Simulation summary

r²SCAN run on substitutional Se on Ge or Si sites at the Ge/Si(110) interface, 0.8 × 10¹⁴ atoms per square centimeter finished: E(impurity at interface) − E(impurity in bulk Si) = -0.11 eV, E(impurity at interface) − E(impurity in bulk Ge) = 0.06 eV